Computed values

cubic TaNi4Cu in F-43m / r²SCAN+SOC / conventional cell volume (Z = 4) 281.3 Å³
orthorhombic MgRh2Al10 in Cmcm / r2SCAN / unit cell volume (Z = 4) 824.7 Å³
orthorhombic EuZn2SiGe in Cmcm / PBEsol / unit-cell volume (Z = 4) 363.0 Å³ / volume per atom 18.15 Å³
cubic Y3AlN4 in P-43m / MACE-MPA-0 (machine-learned potential) / cell volume V (8 atoms) 131.0 Å³ / volume per atom 16.37 Å³
FeIrO4 in I41md / r²SCAN+U / unit-cell volume 253.7 Å³ / number of atoms in the cell 24 / volume per atom 10.57 Å³
rhombohedral Sn2GeS6 in R-3 / optPBE-vdW / conventional cell volume (hexagonal axes) 622.5 Å³ / number of atoms in the cell 27
Cr3Mn4 in I4/mmm / SevenNet-l3i5 (machine-learned potential) / cell volume V (Z = 2) 154.8 Å³
orthorhombic MgZnHgTe3 in Imm2 / r²SCAN+D3(BJ) / unit cell volume (12 atoms) 383.1 Å³ / volume per atom 31.93 Å³
tetragonal EuIr2Ge2 in I4/mmm / r2SCAN / volume of the unit cell (10 atoms) 183.4 Å³ / volume per atom 18.34 Å³
LiAlSe2 in I-42d / AM05 / conventional cell volume (Z = 4) 373.4 Å³
rhombohedral Mg2ZnN2 in R-3m / r2SCAN / unit cell volume (hexagonal axes, Z = 3) 205.8 Å³
monoclinic NaGdTiGeO6 in Pc / r²SCAN+U / volume of the unit cell (Z = 2) 213.8 Å³ / volume per atom 10.69 Å³
tetragonal Mg2Cd3Te5 in I-4m2 / PBEsol / volume of the conventional unit cell 676.9 Å³ / number of formula units Z 2 / volume per atom 33.84 Å³
orthorhombic RaPb4S5 in Immm / r²SCAN+rVV10 / cell volume V 561.6 Å³ / number of formula units Z 2
Li2VCoP2 in P-4m2 / PBE / cell volume 84.61 Å³ / number of formula units Z 1 / volume per atom 14.10 Å³
orthorhombic Ba2SrIr in Immm / r²SCAN+rVV10 / unit-cell volume (8 atoms) 362.0 Å³
hexagonal ScSb in P6_3/mmc / PBEsol / unit cell volume (8 atoms) 198.3 Å³
orthorhombic KMn2AsS in Cmmm / r2SCAN / volume of the conventional unit cell 460.6 Å³ / number of formula units Z 4
orthorhombic SnO in Cmce / HSE06+D3 / unit cell volume (16 atoms) 268.0 Å³ / volume per atom 16.75 Å³
rhombohedral PbSiCSn in R3m / rev-vdW-DF2 / unit-cell volume (hexagonal axes, 12 atoms) 239.6 Å³ / volume per atom 19.97 Å³
monoclinic CoSc2RhTe2 in Pm / r2SCAN / cell volume 466.3 Å³ / number of formula units Z 4
hexagonal TaMoS4 in P-6m2 / PBE+D3(BJ) / cell volume 108.2 Å³ / number of formula units Z 1
HfTi2GeO8 in Pmm2 / PBEsol / unit-cell volume 141.8 Å³ / number of formula units Z 1 / volume per atom 11.82 Å³
monoclinic CdFe(SO4)2 in C2/m / r²SCAN+U / volume of the conventional unit cell 296.6 Å³ / number of atoms in the cell 24
orthorhombic In2Ge3Sb2 in Imm2 / r²SCAN+rVV10 / volume of the unit cell 821.2 Å³ / number of formula units Z 4
tetragonal CoNi2Ge in P4/mmm / SevenNet-l3i5 (machine-learned potential) / volume of the conventional unit cell 45.22 Å³ / number of atoms in the cell 4
NiFe(CN)4 in Cmmm / r2SCAN / cell volume (Z = 2) 333.0 Å³ / volume per atom 16.65 Å³
monoclinic Rb3Mg4Ga4NOF24 in Cm / r2SCAN / unit-cell volume 1069 Å³ / number of atoms in the cell 74
tetragonal WO3 in P4/ncc / PBE / unit cell volume 227.3 Å³ / number of formula units Z 4 / volume per atom 14.21 Å³
rhombohedral SrRh3 in R-3m / r2SCAN / unit cell volume (hexagonal axes) 657.4 Å³ / number of formula units Z 9 / volume per atom 18.26 Å³
TaVPt2 in P4/mmm / PET-OMat-S (machine-learned potential) / volume of the conventional unit cell (12 atoms) 184.4 Å³
orthorhombic RuNbO4 in Cmmm / PBE / volume of the unit cell (12 atoms) 138.0 Å³